LaZrNi4Ga2 (P-6m2, No. 187) by HSE06 -> conventional cell volume 128.7 Å³, number of atoms in the cell 8
InF (indium(I) fluoride) (P4/nmm, No. 129) by rVV10 -> cell volume V (4 atoms) 80.98 Å³
BaPbOS (R3m) by SevenNet-l3i5+D3(BJ) (machine-learned potential) -> conventional cell volume (hexagonal axes, Z = 3) 293.5 Å³
NiRuCl6 (C2, No. 5) by PBE+D3(BJ) -> unit cell volume (16 atoms) 347.2 Å³
Ti3Mo3PdAl (R3) by PBEsol -> unit cell volume (hexagonal axes) 366.1 Å³, number of formula units Z 3
TiNbO2 (R-3m, No. 166) by r²SCAN -> unit cell volume (hexagonal axes) 424.8 Å³, number of formula units Z 9
cubic disodium molybdate by r²SCAN -> volume of the unit cell 740.9 Å³, number of formula units Z 8
tetragonal strontium tungsten oxide by WC -> unit cell volume (Z = 4) 346.1 Å³
10H-zinc(II) sulfide by Stillinger-Weber (force field) -> cell volume V (Z = 10) 395.0 Å³, volume per atom 19.75 Å³
Tm3Mn8In (P63/mmc) by PBE -> volume of the conventional unit cell 400.3 Å³, number of atoms in the cell 24, volume per atom 16.68 Å³
Sc3InAlN5 (R3m, No. 160) by MACE-MPA-0 (machine-learned potential) -> unit-cell volume (hexagonal axes, 30 atoms) 335.9 Å³
Si (elemental silicon) (P6_3/mmc, No. 194) by r²SCAN -> conventional cell volume 55.06 Å³, number of atoms in the cell 4
Ca2PdAu3Zn4 (P-4m2, No. 115) by r²SCAN -> unit-cell volume 193.4 Å³, number of formula units Z 1, volume per atom 19.34 Å³
Ni3O4 (C2/m) by r²SCAN -> conventional cell volume (Z = 2) 139.0 Å³, volume per atom 9.930 Å³
NaVN2 (I-42d, No. 122) by r²SCAN -> unit cell volume (Z = 4) 214.4 Å³
InGa2Al2P5 (R3m, No. 160) by PBEsol -> volume of the unit cell (hexagonal axes) 637.5 Å³, number of atoms in the cell 30
Sr2NiCuSb2 (P-6m2) by HISS -> volume of the conventional unit cell 154.3 Å³, number of formula units Z 1
Ca2Sr2SiGe (P-4m2, No. 115) by PBEsol+D3 -> volume of the unit cell (6 atoms) 193.4 Å³
Sc2InN (R-3m, No. 166) by HISS -> unit cell volume (hexagonal axes, 12 atoms) 203.2 Å³
W2Cr (P-3m1) by PBE -> volume of the unit cell (3 atoms) 45.32 Å³
tetragonal Ruddlesden–Popper La-4310 by r²SCAN+U -> cell volume (34 atoms) 413.1 Å³
BaPtF6 (R-3m) by LDA -> unit-cell volume (hexagonal axes, Z = 3) 319.9 Å³
In2AsPS2 (Pm, No. 6) by r²SCAN -> conventional cell volume (Z = 1) 128.8 Å³
NaFeCrF6 (P1, No. 1) by PBE -> cell volume 118.9 Å³, number of atoms in the cell 9, volume per atom 13.21 Å³
HfCu2Be3 (P6/mmm, No. 191) by r²SCAN -> unit-cell volume 68.82 Å³, number of atoms in the cell 6
KBCl4 (potassium tetrachloroborate) (P2_1/m, No. 11) by r²SCAN+rVV10 -> unit cell volume (12 atoms) 316.7 Å³
Cr3Si (Pm-3n) by vdW-DF2 -> unit-cell volume 96.32 Å³, number of formula units Z 2, volume per atom 12.04 Å³
Mg2WO5 (Cmcm, No. 63) by rMS-RPBEl -> cell volume 398.1 Å³, number of formula units Z 4
Li8SnO6 (octalithium stannate) (R-3, No. 148) by rigid-ion Morse (force field) -> unit-cell volume (hexagonal axes, Z = 3) 401.5 Å³
ZrZnAl2 (P4/mmm, No. 123) by r²SCAN -> unit-cell volume 66.86 Å³, number of formula units Z 1
CrGeO4 (I4_1md, No. 109) by r²SCAN+U -> unit cell volume 225.4 Å³, number of formula units Z 4, volume per atom 9.390 Å³
Hg3CrO2F6 (R-3m, No. 166) by r²SCAN+U+rVV10 -> conventional cell volume (hexagonal axes) 497.9 Å³, number of formula units Z 3, volume per atom 13.83 Å³